Calculated properties

Pd₅SiSb (P4/mmm) was studied in r²SCAN, where its incompressibility equals 168 GPa.